Within rev-vdW-DF2, TiPtTe4 in P2/m, monoclinic is found to have a volume of 26.6 Å³ per atom.
Within r2SCAN meta-GGA, BaPd4Ag8 in I4/mmm, tetragonal is found to have a permittivity at 633 nm (ε1) of -5.5 and a permittivity at 633 nm (ε2) of 11.